Computed values

Within PBEsol+DMFT, tetragonal VMo<sub>4</sub>GeSi<sub>2</sub> (space group I4/mcm) is found to have a γ of 13.312 mJ/(mol K²).
Within r²SCAN+rVV10, trigonal Cs<sub>3</sub>CuHg<sub>2</sub>Cl<sub>9</sub> (space group P-3m1) is found to have an energy above the convex hull of 24 meV atom⁻¹, an atomization energy per atom of 2.80 eV/atom, a density of states at the Fermi level of 0.12 per eV per atom, a γ<sub>band</sub> of 4.2 mJ/(mol K²), a density of 4.81 g/cm3 and a SOC-corrected formation energy of -1.476 eV/atom.
Within r²SCAN+U, monoclinic NaSrCrF<sub>6</sub> (space group P2<sub>1</sub>/c) is found to have a phonon entropy at 50 K of 24.3 J/(mol K), a phonon entropy at 100 K of 72.9 J/(mol K), a phonon entropy at 200 K of 164.7 J/(mol K), a phonon entropy at 298 K of 235.8 J/(mol K), a phonon entropy at 600 K of 378.9 J/(mol K) and a phonon entropy at 1000 K of 490.5 J/(mol K).
tetragonal NbAu (space group P4/mmm) (biaxial ε<sub>∥</sub> = -1%, (001) plane) was studied in PBEsol+DMFT, where its γ equals 5.234 mJ/(mol K²).
orthorhombic Sr<sub>3</sub>Pd<sub>4</sub>Sn<sub>4</sub> (space group Immm) was studied in r2SCAN, where its energy above the convex hull equals 27 meV atom⁻¹, its atomization energy per atom equals 3.92 eV/atom, its density of states at the Fermi level equals 0.46 per eV per atom, its γ<sub>band</sub> equals 11.9 mJ/(mol K²), its density equals 6.78 g/cm3 and its SOC-corrected formation energy equals -0.751 eV/atom.
alpha-elemental boron (B) (space group R-3m) (pressurized to 10 GPa) was studied in PET-OMAD-S (machine-learned potential), where its S at 298.15 K equals 4.904 J/(mol K). In experiments on B (phase not stated) at ambient pressure, the standard entropy is 1.4 cal/(mol K).
triclinic IrMoO<sub>5</sub> (space group P-1) was studied in PET-OMat, harmonic, on a structure that the potential relaxed and DFT didn't, where its first phononic band gap edge ratio from a machine-learned interatomic potential (upper/lower, 1 when there is no gap) equals 1.02, its vibrational zero-point energy calculated with a machine learning force field equals 72.8 meV atom⁻¹ and its S<sub>vib</sub> (298 K, MLIP) equals 125.3 J/(mol K).
tetragonal WNi<sub>14</sub>Ge (space group P4/mmm) was studied in r2SCAN, where its energy above the convex hull equals 51 meV atom⁻¹, its atomization energy per atom equals 4.84 eV/atom, its density of states at the Fermi level equals 1.13 per eV per atom, its γ<sub>band</sub> equals 42.6 mJ/(mol K²), its density equals 10.22 g/cm3 and its SOC-corrected formation energy equals -0.028 eV/atom.
Sr8Ag2In (space group C2/m) was studied in r2SCAN, where its energy above the convex hull equals 85 meV atom⁻¹, its atomization energy per atom equals 2.20 eV/atom, its density of states at the Fermi level equals 0.69 per eV per atom, its γ<sub>band</sub> equals 17.8 mJ/(mol K²) and its density equals 3.77 g/cm3.
Within r²SCAN+U, orthorhombic AgNiPtO<sub>4</sub> (space group Imma) is found to have an energy above the convex hull of 24 meV atom⁻¹, a density of states at the Fermi level of 0.24 per eV per atom, a γ<sub>band</sub> of 3.99 mJ/(mol K²), a density of 8.48 g/cm3 and a SOC-corrected formation energy of -0.753 eV/atom.
Within r2SCAN, orthorhombic Ag<sub>2</sub>AlF<sub>5</sub> (space group Immm) is found to have a constant-volume heat capacity at 50 K of 48.0 J/(mol K), a constant-volume heat capacity at 100 K of 91.2 J/(mol K), a constant-volume heat capacity at 200 K of 144.0 J/(mol K), a constant-volume heat capacity at 298 K of 168.0 J/(mol K), a constant-volume heat capacity at 600 K of 190.4 J/(mol K) and a constant-volume heat capacity at 1000 K of 196.0 J/(mol K).
orthorhombic Cr<sub>3</sub>Ni<sub>5</sub> (space group Cmmm) was studied in PBEsol+DMFT, where its γ equals 67.096 mJ/(mol K²).
monoclinic In<sub>2</sub>Se<sub>2</sub>S (space group C2/m) was studied in r²SCAN+rVV10, where its phonon entropy at 50 K equals 30.5 J/(mol K), its phonon entropy at 100 K equals 76.5 J/(mol K), its phonon entropy at 200 K equals 146.0 J/(mol K), its phonon entropy at 298 K equals 192.5 J/(mol K), its phonon entropy at 600 K equals 277.0 J/(mol K) and its phonon entropy at 1000 K equals 340.5 J/(mol K).
tetragonal NbPd<sub>5</sub>P (space group P4/mmm) was studied in r2SCAN, where its energy above the convex hull equals 75 meV atom⁻¹, its atomization energy per atom equals 4.76 eV/atom, its density of states at the Fermi level equals 0.68 per eV per atom, its γ<sub>band</sub> equals 11.27 mJ/(mol K²) and its density equals 10.18 g/cm3.
Within PBEsol+DMFT, orthorhombic CoPd<sub>2</sub>Cu<sub>3</sub>Sn<sub>2</sub> (space group Pmmm) is found to have a γ of 24.096 mJ/(mol K²).
Within PBEsol+DMFT, hexagonal V<sub>4</sub>AuC<sub>2</sub>P (space group P-6m2) (constrained to the Ta<sub>4</sub>AuC<sub>2</sub>P lattice) is found to have a γ of 20.424 mJ/(mol K²).